DFT results

[MACE-MPA-0+D3(BJ) (machine-learned potential)] Ge3Si3N8 (R3): lowest optical phonon frequency at Γ (imaginary shown as negative) = 167.7 1/cm
[r²SCAN] RuMo (R-3m): lowest optical phonon frequency at Γ (imaginary shown as negative) = 106.9 1/cm
[GGA-PBEsol] RuNbN₂ (P-6m2): lowest optical phonon frequency at Γ (imaginary shown as negative) = -182.7 1/cm
[PET-OMat-S (machine-learned potential)] C11b molybdenum digermanide: lowest optical phonon frequency at Γ (imaginary shown as negative) = 173.7 1/cm